{"compound": "I4/mcm thallium monoselenide (100)/R3m indium monoselenide (0001) heterojunction", "method": "r2SCAN+rVV10 with HSE06 band edges", "valence-band offset (TlSe minus InSe) [eV]": 0.27, "conduction-band offset (TlSe minus InSe) [eV]": -0.33}
{"compound": "Ni4Bi2Sb2AsP3", "space_group": "P1", "method": "r2SCAN meta-GGA", "formation enthalpy [eV/atom]": -0.1}
{"compound": "MgHg2O3", "space_group": "P3m1", "method": "PET-OMAD-S (machine-learned potential)", "lowest Γ-point phonon frequency excluding acoustic modes (imaginary reported as negative) [cm⁻¹]": -33.93}
{"compound": "Ca3BN3", "space_group": "P63/m", "system": "at 600 K", "method": "r2SCAN meta-GGA", "κ_lat [W/m·K]": 4.1, "isotope-pure lattice thermal conductivity (LTC) [W/m·K]": 4.2, "lattice thermal conductivity of a polycrystal with 100 nm grains [W/m·K]": 3.2, "lattice contribution to the thermal diffusivity [mm²/s]": 1.6, "isochoric volumetric heat capacity [MJ/(m³ K)]": 2.67, "mode-heat-capacity-weighted average anharmonic linewidth as a percentage of frequency": 3.0}
{"compound": "Al₆PAs₅", "space_group": "C222", "system": "(001) biaxial strain, ε = +0.75%", "method": "r2SCAN meta-GGA", "computed minimum direct band gap [eV]": 1.714}
{"compound": "GaAuV₄", "space_group": "Cmmm", "method": "DFT (PBEsol)", "lowest Γ-point phonon frequency excluding acoustic modes (imaginary reported as negative) [cm⁻¹]": 68.48, "electron-phonon coupling constant λ": 0.699, "electron mean free path at 300 K [nm]": 1.664}
{"compound": "InCuSrS₃", "space_group": "P2₁/m", "system": "vanadium atom occupying a Cu lattice site", "method": "r2SCAN with HSE06 band edges", "no. of unpaired electrons for defect charge +2": 2, "no. of unpaired electrons for defect charge +1": 3, "no. of unpaired electrons for defect charge -2": 2}
{"compound": "Zr8Ta", "space_group": "I4/mmm", "method": "r2SCAN meta-GGA", "bandwidth of hyperbolic dispersion [eV]": 0.00, "mean imaginary dielectric constant ε₂ due to interband transitions at wavelengths of 800 to 2500 nm": 30}
{"compound": "glassy 58SiO₂–30GeO₂–12ZrO₂ (mol%)", "method": "r2SCAN+rVV10", "remark": "a learned potential made the glass; the cells have voids; this method failed its lab check; its conductivities tend to be low", "thermal conductivity at 600 K from Allen-Feldman theory [W/m·K]": 0.789}
{"compound": "B", "space_group": "Pnnm", "system": "at 600 K", "method": "r2SCAN meta-GGA", "frequency at 50% cumulative lattice thermal conductivity [cm⁻¹]": 171, "frequency at 90% cumulative lattice thermal conductivity [cm⁻¹]": 419}
{"compound": "Mg4TeSe3", "space_group": "R3m", "method": "r2SCAN and r2SCAN+rVV10", "remark": "signs depend on the cell's orientation", "Pockels coefficient r13 [pm/V]": 0.35, "Pockels coefficient r22 [pm/V]": -0.27, "Pockels coefficient r51 [pm/V]": 0.23}
{"compound": "Ir₇Mo", "space_group": "P-6m2", "system": "lattice fixed to that of MoCo₇", "method": "DFT (PBEsol)", "isotropic shear modulus μ (Hill approximation) [GPa]": 438.8, "Young's modulus (Voigt–Reuss–Hill average) [GPa]": 1174, "stiffness matrix element C11 [GPa]": 1860, "stiffness matrix element C12 [GPa]": 855.1, "stiffness matrix element C13 [GPa]": 840.5, "stiffness matrix element C33 [GPa]": 2066}